DFT results

At the r2SCAN+rVV10 level, V2CdO2Cl4 (P2_1/c) shows a volume of the unit cell of 352.4 Å³ and a number of formula units Z of 2.
At the r2SCAN level, Ge2SiN4 (Cc) shows a cell volume V (Z = 4) of 298.8 Å³ and a volume per atom of 10.67 Å³.
At the PBE+D3 level, GaIn2N3 (Cm) shows a unit cell volume (24 atoms) of 350.5 Å³.
According to r2SCAN, In6RuSi2O8 (Fm-3m) has a volume of the unit cell of 1006 Å³ and a number of atoms in the cell of 68.
According to r2SCAN+rVV10, FeNdSi (P4/nmm) has a conventional cell volume of 116.5 Å³ and a number of atoms in the cell of 6.
According to r2SCAN, Ba2YBiO6 (R-3) has a cell volume V (hexagonal axes) of 475.8 Å³, a number of atoms in the cell of 30 and a volume per atom of 15.86 Å³.
According to PET-MAD-S 1.6+D3(BJ) (machine-learned potential), ZnPbRb2F6 (Fm-3m) has a unit cell volume of 687.3 Å³ and a number of formula units Z of 4.
According to HSE06, Ta4SiC2As (P-6m2) has a unit cell volume (8 atoms) of 110.9 Å³ and a volume per atom of 13.86 Å³.
According to r2SCAN, Pt4CsP (P4/mmm) has a unit cell volume of 133.5 Å³ and a number of formula units Z of 1.
According to r2SCAN, Al5As2Sb3 (R3m) has a cell volume V (hexagonal axes) of 802.8 Å³, a number of formula units Z of 3 and a volume per atom of 26.76 Å³.
At the PET-OMat-S (machine-learned potential) level, Pt6TaSi4 (P-6m2) shows a cell volume V of 169.4 Å³ and a number of formula units Z of 1.
At the EAM (force field) level, Cu3AuPd2 (P4/mmm) shows a unit-cell volume of 83.21 Å³ and a number of formula units Z of 1.
According to PBEsol, PtCoHf6 (Pm-3) has a volume of the unit cell (8 atoms) of 147.8 Å³ and a volume per atom of 18.48 Å³.
At the HSE06 level, Cu2BaLi2P2 (P6_3/mmc) shows a unit cell volume of 244.7 Å³ and a number of atoms in the cell of 14.
According to PBEsol, TaLi5O5 (C2/m) has a cell volume V of 212.2 Å³, a number of formula units Z of 2 and a volume per atom of 9.646 Å³.
At the LDA level, GaIn5Sb3As3 (Cm) shows a unit-cell volume of 711.3 Å³ and a number of formula units Z of 2.